{"compound": "Na2Nb2Se3S", "space_group": "P3m1", "system": "(11-20) surface, 7.0 Å film", "method": "DFT-HSE06", "remark": "doubtful: it includes the strain energy of another functional's geometry", "surface formation energy [J/m²]": 1.1}
{"compound": "Mg6ScY2", "space_group": "P6/mmm, no. 191", "method": "DFT-r2SCAN", "total magnetic moment per atom [μB/atom]": 0.0}
{"compound": "CoIn2SnO6", "space_group": "R3", "system": "at 600 K", "method": "r2SCAN+U", "ω at 50% κph accumulation (100 nm grains) [cm-1]": 75, "ω at 90% κph accumulation (100 nm grains) [cm-1]": 191}
{"compound": "CuAsO2", "space_group": "C2", "method": "DFT-r2SCAN", "remark": "signs depend on the cell's orientation", "piezo coefficient d14 [pC/N]": -0.2, "piezo coefficient d16 [pC/N]": -0.6, "piezo coefficient d21 [pC/N]": 6.1, "piezo coefficient d22 [pC/N]": 8.2, "piezo coefficient d23 [pC/N]": -0.8, "piezo coefficient d25 [pC/N]": 2.6}